First-principles data

Task: estimate the LAK result for full-Heusler Ru2TiSi.
Answer: E_form -1.0 eV/atom

Task: estimate the SevenNet-0 (machine-learned potential) result for NaEuAg2Cu2Ge4 (C222).
Answer: E_form -0.2 eV/atom

Task: estimate the DFT (r2SCAN) result for Li3Rh2PuS6 (C2/m).
Answer: E_form -1.3 eV/atom

Task: estimate the r²SCAN+rVV10 result for C2H8Cl2MnN4O2 (Iba2).
Answer: E_form -0.8 eV/atom

Q: What does DFT (r2SCAN) give for CrB-type scandium monosilicide (Cmcm)?
A: The E_form is -0.9 eV/atom.

Task: estimate the DFT (r2SCAN) result for Zr3Pd4Si4 (Immm).
Answer: E_form -0.9 eV/atom

Task: estimate the BLYP result for calcium gadolinium oxoborate (Cm).
Answer: E_form -3.1 eV/atom

Q: What does DFT (r2SCAN) give for Ni6SnSe2 (I4mm)?
A: The E_form is -0.2 eV/atom.

Task: estimate the DFT (r2SCAN) result for Sc6AsP2S3 (C2/m).
Answer: E_form -2.0 eV/atom

As measured, U3O8 (α, Amm2) has a formation enthalpy of -854.1 kcal/mol (298 K, combustion calorimetry).
Q: What does OFR2 give for U3O8 (P-62m) (started as P-62m) (remark: doubtful: it includes the strain energy of another functional's geometry)?
A: The E_form is -3.3 eV/atom.

Q: What does DFT (r2SCAN) give for Sc4AuSnN2 (P-6m2)?
A: The E_form is -1.4 eV/atom.

Task: estimate the r²SCAN+rVV10 result for Co2NbTe6 (P-3m1).
Answer: E_form -0.3 eV/atom

Task: estimate the hybrid DFT (HSE06) result for Ca2BiI (R-3m).
Answer: E_form -1.3 eV/atom

Q: What does BEEF-vdW give for ordered HfSi1.5Ge0.5 (Amm2) (remark: doubtful: it includes the strain energy of another functional's geometry)?
A: The E_form is -0.5 eV/atom.

Task: estimate the r²SCAN+rVV10 result for HgThMoSe6 (P2_1).
Answer: E_form -0.9 eV/atom

Q: What does PET-MAD-S 1.6+D3(BJ) (machine-learned potential) give for CuAl2PTe2 (I-4m2)?
A: The E_form is -0.5 eV/atom.

Task: estimate the DFT (r2SCAN) result for ErMgSn (I4/mmm).
Answer: E_form -0.6 eV/atom

Task: estimate the hybrid DFT (HSE06) result for Cu2As (Fm-3m).
Answer: E_form 0.0 eV/atom

Q: What does r²SCAN+rVV10 give for LiIn(IO3)4 (P-1)?
A: The E_form is -0.8 eV/atom.

Q: What does r²SCAN+rVV10 give for a disordered solid solution of Mo(Se0.1165Te0.8835)2 (P6_3/mmc)?
A: The E_form is -0.4 eV/atom.

Task: estimate the DFT (r2SCAN) result for Zr2FeRh (Fm-3m).
Answer: E_form -0.4 eV/atom

Task: estimate the DFT (r2SCAN) result for EuSnF7 (P2_1/c).
Answer: E_form -3.3 eV/atom

Q: What does HSE06+D3 give for Sn2TeBr2 (R-3m)?
A: The E_form is -0.6 eV/atom.

Q: What does r²SCAN+rVV10 give for BiPt2Te3 (P-3m1)?
A: The E_form is -0.4 eV/atom.